First-principles data

DFT (r2SCAN) run on orthorhombic Pd6Cu5Au in Cmmm, #65 finished: imaginary part of the interband dielectric function at 0.5 eV = 33, imaginary part of the interband dielectric function at 0.75 eV = 27, imaginary part of the interband dielectric function at 1 eV = 23, imaginary part of the interband dielectric function at 1.25 eV = 23, imaginary part of the interband dielectric function at 1.5 eV = 27, imaginary part of the interband dielectric function at 2 eV = 18
DFT (r2SCAN) run on orthorhombic CaAuIn4 in Pmma, #51 finished: imaginary part of the interband dielectric function at 0.5 eV = 127, imaginary part of the interband dielectric function at 0.75 eV = 84, imaginary part of the interband dielectric function at 1 eV = 56, imaginary part of the interband dielectric function at 1.25 eV = 38, imaginary part of the interband dielectric function at 1.5 eV = 31, imaginary part of the interband dielectric function at 2 eV = 24